Calculated properties

r2SCAN+U with independent particles and r2SCAN+U's gap, where absorption reaches 1 per μm predicts that Mn2Ba3O8 (R-3m) (gap: own, wavelength: 589, thickness: 500) (remark: by direct transitions alone, 0.04 eV above the indirect gap) has an absorption onset (α = 1 μm⁻¹) of 2.16 eV.

an independent-particle absorption spectrum (r2SCAN+rVV10, shifted to HSE06's gap) gives Ga4In6Te25 (C2/m) (remark: by direct transitions alone, 0.60 eV above the indirect gap) an absorption onset (α = 1 μm⁻¹) of 1.55 eV.

r2SCAN+U with independent particles and HSE06's gap, where absorption reaches 1 per μm gives orthorhombic NiGdO3 (gap: HSE06, wavelength: 633, thickness: 200) (remark: by direct transitions alone, 0.30 eV above the indirect gap) an absorption onset (α = 1 μm⁻¹) of 1.20 eV.